Computed values

Mg5PdCd4Si10P20 (No. 82) was studied in r2SCAN, where its unit cell volume equals 1662 Å³ and its number of atoms in the cell equals 80.